| crystal | space group | theory | result |
|---|---|---|---|
| Tl2ZrO3 | Cmcm | HSEsol | unit cell volume (Z = 4) 439.2 Å³; volume per atom 18.30 Å³ |
| C13H15Cl2NO3Ru | P-1 | r²SCAN+rVV10 | unit-cell volume (Z = 2) 718.2 Å³ |
| Ga4Pb | I4/m | optB88-vdW | unit cell volume 228.9 Å³; number of formula units Z 2 |
| CsScTe4 | C2/c | r²SCAN+rVV10 | cell volume V (Z = 4) 900.2 Å³ |
| NbWCo10 | P312 | PBEsol | unit cell volume (12 atoms) 133.5 Å³ |
| Ti6Fe5Cu | Immm | r2SCAN | unit cell volume 324.5 Å³; number of atoms in the cell 24 |
| cubic perovskite RbVF3 | - | r²SCAN+U+rVV10 | conventional cell volume (5 atoms) 72.30 Å³ |
| Ta3TiN2 | P3m1 | PBEsol | cell volume V (6 atoms) 77.43 Å³; volume per atom 12.91 Å³ |